Computed values

VNi₅In [P4/mmm, no. 123]
functional: r2SCAN
energy width ΔE of the hyperbolic window: 0.00 eV
mean ε2 over 800–2500 nm (interband only, no Drude term): 64

Y₆Ir₅Ag [Immm, no. 71]
functional: r2SCAN
energy width ΔE of the hyperbolic window: 0.00 eV
mean ε2 over 800–2500 nm (interband only, no Drude term): 47

Sc₂SnN [R-3m, no. 166]
functional: r2SCAN
energy width ΔE of the hyperbolic window: 0.00 eV
mean ε2 over 800–2500 nm (interband only, no Drude term): 29

BaSrZn10 [Pmmm]
functional: r2SCAN
energy width ΔE of the hyperbolic window: 0.00 eV
mean ε2 over 800–2500 nm (interband only, no Drude term): 36